{"compound": "Ca3Sb2", "space_group": "P-3m1", "system": "temperature: 900, bands: hse06, carriers: holes, doping: 19", "method": "AMSET without the carriers' screening of phonons (r2SCAN's bands fitted to HSE06's, with spin-orbit coupling)", "AMSET-calculated hole mobility μh at 900 K [cm²/(V s)]": 10, "hole drift mobility along the second-best axis at T = 900 K from AMSET [cm²/(V s)]": 4, "polar optical phonon (POP) fraction of intrinsic hole scattering at 900 K [%]": 95, "Fröhlich scattering rate for holes in the pristine material at 900 K [per ps]": 312.8, "μp from AMSET at 900 K and 10¹⁹ holes/cm³ [cm²/(V s)]": 9, "AMSET electrical conductivity at 900 K for a hole concentration of 10¹⁹ cm⁻³ [S/cm]": 15}
{"compound": "TiNb3O6", "space_group": "R-3", "method": "AMSET without the carriers' screening of phonons (r2SCAN's bands fitted to HSE06's, with spin-orbit coupling)", "AMSET-calculated hole mobility μh at 900 K [cm²/(V s)]": 1, "maximum p-type power factor at 900 K from AMSET [μW/(cm K²)]": 3.4, "AMSET-predicted Seebeck coefficient α at nh = 10¹⁹ cm⁻³ and T = 900 K [μV K⁻¹]": 536, "figure of merit zT at 900 K and optimal hole doping, using an assumed value of κl": 0.29, "hole drift mobility along the second-best axis at T = 900 K from AMSET [cm²/(V s)]": 2, "Fröhlich scattering rate for holes in the pristine material at 900 K [per ps]": 353.4}
{"compound": "Mg2GeSe4", "space_group": "Pnma", "method": "AMSET without the carriers' screening of phonons (r2SCAN's bands fitted to HSE06's, with spin-orbit coupling)", "AMSET-calculated hole mobility μh at 900 K [cm²/(V s)]": 2, "maximum p-type power factor at 900 K from AMSET [μW/(cm K²)]": 3.7, "AMSET-predicted Seebeck coefficient α at nh = 10¹⁹ cm⁻³ and T = 900 K [μV K⁻¹]": 507, "figure of merit zT at 900 K and optimal hole doping, using an assumed value of κl": 0.29, "hole drift mobility along the second-best axis at T = 900 K from AMSET [cm²/(V s)]": 1, "Fröhlich scattering rate for holes in the pristine material at 900 K [per ps]": 477.1}
{"compound": "TiGeO4", "space_group": "Cmmm", "method": "AMSET without the carriers' screening of phonons (r2SCAN's bands fitted to HSE06's, with spin-orbit coupling)", "AMSET-calculated hole mobility μh at 900 K [cm²/(V s)]": 1, "maximum p-type power factor at 900 K from AMSET [μW/(cm K²)]": 2.8, "AMSET-predicted Seebeck coefficient α at nh = 10¹⁹ cm⁻³ and T = 900 K [μV K⁻¹]": 467, "figure of merit zT at 900 K and optimal hole doping, using an assumed value of κl": 0.20, "hole drift mobility along the second-best axis at T = 900 K from AMSET [cm²/(V s)]": 2, "Fröhlich scattering rate for holes in the pristine material at 900 K [per ps]": 645.4}